Computed values

r2SCAN+U predicts that La3Mo14O30 in P1 has an energy above hull (E_hull) of 76 meV/atom and a volumetric mass density of 6.38 g/cm^3.